rhombohedral PbCd2HfO6 (#146) | r2SCAN meta-GGA | m* of holes parallel to the (001) plane: 3.0 m0 | m*h,∥c: 5.2 m0
monoclinic BaPt(PO4)2 (#12) | r2SCAN meta-GGA | mh* (∥ b): 1.9 m0 | effective hole mass parallel to a: 2.8 m0
orthorhombic TiTaB3 (#63) | PBEsol+DMFT | largest screened d-shell local moment in the paramagnetic phase: 0.033 Bohr magnetons | maximum equal-time d-shell moment: 1.550 Bohr magnetons | effective mass enhancement: 1.041
Ti4RuFe3 (I4/mmm), I4/mmm order with 50% unlike pairs | r2SCAN meta-GGA | formation energy from the elements: -0.38 eV/atom
orthorhombic La2Te2S (#36) | r2SCAN+rVV10 | rate of change of the band gap with pressure: -57.6 meV/GPa | calculated slope of Eg versus the natural logarithm of volume: 2.91 eV | calculated dE_g^dir/d ln V: 2.91 eV | bulk modulus B: 50.6 GPa
tetragonal NaSr2 (#139) | r2SCAN meta-GGA | spectral reflectance R(λ) at 450 nm: 63 % | spectral reflectance R(λ) at 550 nm: 72 % | spectral reflectance R(λ) at 633 nm: 78 % | spectral reflectance R(λ) at 650 nm: 79 %
cubic Li2MgPb (#225) | r2SCAN meta-GGA | Drude plasma energy ħΩ_p: 5.00 eV | vF,rms: 9.32 ×10⁵ m/s | ρ·λ: 18.9 ×10⁻¹⁶ Ω m²
tetragonal Zr3TiO8 (#121), native Ti interstitial | r2SCAN with HSE06 band edges (remark: further charges may be stable) | transition level ε(2+/+) measured from the VBM: 3.74 eV | transition level ε(2+/+) measured down from the CBM: 1.39 eV | transition level ε(+/0) measured from the VBM: 4.00 eV | donor ionization energy (+/0): 1.13 eV
a-Si0.8B0.2O1.9/InGaAs2 interface | r2SCAN with hybrid band edges (remark: a learned potential made the glass; this method failed its lab check) | conduction band offset (Si0.8B0.2O1.9 relative to InGaAs2): 4.721 eV | valence band offset (hole barrier): 4.878 eV
ScB2(10-11) [P6/mmm] on top of Zr5Si3(10-10) [P6_3/mcm] | r2SCAN+rVV10 | work of separation: 3.60 J/m2 | shortest film–substrate distance: 2.24 Å | contact potential Vc: 0.221 eV
monoclinic La4SiAsTe2 (#10) | r2SCAN+rVV10 | ⟨V_Bader⟩(La): 24.0 Å3 | ⟨V_Bader⟩(Si): 37.1 Å3 | ⟨V_Bader⟩(As): 36.4 Å3 | ⟨V_Bader⟩(Te): 42.9 Å3
hexagonal KHgAs (#194), free holes | r2SCAN+SOC (remark: The undoped crystal's own electrons and holes change the coefficient by 10 μV/K or more up to 10²⁰ per cm³ at 300 K, up to 10²⁰ at 600 K and up to 10²⁰ at 900 K, and the second set's often at heavier doping and lower temperature too. Those values, of which some even have their sign reversed, hang on the gap, and on giving electrons and holes the same relaxation time. r2SCAN usually makes a gap too narrow) | S (300 K, doping 1e+18 cm⁻³): -69 uV/K | S (300 K, doping 1e+20 cm⁻³): 138 uV/K | S (300 K, doping 1e+21 cm⁻³): 26 uV/K
orthorhombic BaSr3SeTe3 (#38), biaxially strained by -2% in the (010) plane | GLLB-SC (remark: doubtful) | conduction-band effective mass: 0.38 m0
tetragonal SrMg3TiN4 (#88), Ho substituting for Sr | r2SCAN with HSE06 band edges (remark: further charges may be stable) | photoluminescence linewidth at 300 K for recombination of a valence-band hole with the defect in charge state 0: 0.41 eV
orthorhombic Ba3TeSe2 (#71) | r2SCAN+rVV10 | elastic constant C11: 65.3 GPa | elastic constant C12: 11.6 GPa | elastic constant C13: 35.8 GPa | elastic constant C22: 87.5 GPa | elastic constant C23: 11.4 GPa | elastic constant C33: 65.3 GPa
orthorhombic SrMgNiZn2 (#44) | r2SCAN meta-GGA | electric field gradient Vzz at Sr: 4.35 ×10²¹ V/m² | electric field gradient asymmetry η at the strontium nucleus: 0.45 | size of the Sr NMR quadrupolar coupling CQ: 32.0 MHz | highest NQR transition frequency for Sr: 5.25 MHz | electric field gradient Vzz at Mg: -0.59 ×10²¹ V/m² | electric field gradient asymmetry η at the magnesium nucleus: 0.83